| formula | space group | case | functional | Seebeck coefficient at 900 K (doping 1e+18 per cm³) [μV/K] | Seebeck coefficient at 900 K (doping 1e+19 per cm³) [μV/K] | Seebeck coefficient at 900 K (doping 1e+20 per cm³) [μV/K] | Seebeck coefficient at 900 K (doping 1e+21 per cm³) [μV/K] |
|---|---|---|---|---|---|---|---|
| LaNbO4 | P2/c, No. 13 | electron carriers | r²SCAN+SOC | -789 | -591 | -393 | -202 |